Simulation summary

Crystal  Space group  Method  Reflectance at a wavelength of 450 nm [%]  Reflectance at a wavelength of 550 nm [%]  Reflectance at a wavelength of 633 nm [%]  Reflectance at a wavelength of 650 nm [%]
YAu8Al4  I4/mmm  r2SCAN  60  65  66  67
ScTi₂Cu₄  I4/mmm  r2SCAN  47  53  57  57
Ca₃Ru₄Si₄  I4̄3m  r2SCAN  35  39  49  51
La₂PtZn₃Ge₄  P4̄m2  r2SCAN  57  59  61  61
W3MoTe2Se2S4  P3m1  r2SCAN+rVV10  44  41  39  39
Zr2TcRu  Fm-3m  r2SCAN  54  52  52  51
La₃Au₂O  C2/c  r2SCAN  34  48  56  56
CaAg₂Au₈  C2/m  r2SCAN  47  71  79  80
Ru₂Rh₆Pt  C2/m  r2SCAN  78  80  81  81
Ca₂Ni₃Ge₂  Pmma  r2SCAN  51  50  56  57
TaMnNi₂  P4/mmm  r2SCAN  58  59  55  56
Au₉Ga₂Bi  P6/mmm  r2SCAN  64  69  75  75
TiNi₄Ir  F4̄3m  r2SCAN  63  62  63  62
ZrPt5Au2  Fmmm  r2SCAN  64  68  63  64
AgCu₂GeS₄  I4̄2m  r2SCAN  20  21  14  13
SrLaPt  Pmmn  r2SCAN+rVV10  35  59  59  59
Cu6Zn8Ge  R-3  r2SCAN  61  68  72  72
Rb3Cd4F12  Im-3m  r2SCAN  2  1  0.0  0.0
Mn3GeN  I4/mcm  r2SCAN  47  50  52  53
SrPdCuSi₂  I4̄m2  r2SCAN  28  48  59  60
CaPdAs  Pnma  r2SCAN  36  24  18  19
Hf₅CN₄  R3̄m  r2SCAN  46  88  92  93
NbRu4Ga3  Pmmm  r2SCAN  53  51  49  49
Ag₅Zn₂Ga₅  C2/m  r2SCAN  74  77  78  78
Pd₂AgAl₈  C2/m  r2SCAN  68  65  63  63
BaMg11  I41/amd  r2SCAN  82  81  81  81
Sc₆CP₂Se₃  C2/m  r2SCAN  35  35  30  29
CeCr2Al20  Fd-3m  r2SCAN  62  68  70  70
Y₂HfCo  Pnma  r2SCAN  52  52  54  54
PdAg  Pmmn  r2SCAN  54  57  59  60
Sn₂Bi  Fmmm  r2SCAN+rVV10  85  86  87  87
Y₂Ru₃Pd  R3̄m  r2SCAN  60  69  68  68